1. Na2HCl (P4/mbm): PET-OMAD-S (machine-learned potential) unit cell volume (Z = 2) 144.8 Å³
2. HfCl4 (P2/c): PBE+D3(BJ) volume of the unit cell 272.8 Å³, number of formula units Z 2, volume per atom 27.28 Å³
3. Ca2SSe (R-3m): PBEsol unit cell volume (hexagonal axes) 285.0 Å³, number of formula units Z 3
4. B19 TiPt: B3LYP unit cell volume (Z = 2) 63.80 Å³
5. Sc2PbSnO6 (P4/mmm): vdW-DF-C09 cell volume V 144.7 Å³, number of atoms in the cell 10
6. AuAl (Pnma): HSE06 volume of the conventional unit cell 137.3 Å³, number of formula units Z 4
7. Rb2ZnNiCl6 (P-3m1): optB88-vdW cell volume (10 atoms) 247.6 Å³
8. ZnAlGaSeTe3 (P1): HSEsol cell volume (Z = 1) 197.3 Å³
9. Ti5C2N3 (P-6m2): PET-OMat-S (machine-learned potential) volume of the conventional unit cell 102.0 Å³, number of atoms in the cell 10, volume per atom 10.20 Å³
10. NbZnI4 (C2/m): r2SCAN+D3(BJ) unit cell volume (12 atoms) 378.6 Å³
11. BeB2O4 (R-3): r²SCAN cell volume (hexagonal axes) 893.3 Å³, number of formula units Z 18, volume per atom 7.090 Å³
12. FeGaO4 (I41md): r²SCAN conventional cell volume 227.3 Å³, number of atoms in the cell 24
13. Cd2SeTe (R3m): SevenNet-l3i5 (machine-learned potential) cell volume (hexagonal axes) 397.4 Å³, number of atoms in the cell 12
14. TlGaSeTe (P42/mcm): LDA cell volume V (16 atoms) 431.1 Å³
15. Ag3TaSe2Te2 (Cmm2): PET-OMAD-S (machine-learned potential) volume of the conventional unit cell 479.7 Å³, number of formula units Z 2
16. Si3Se4 (C2/m): PBEsol cell volume V (Z = 2) 286.4 Å³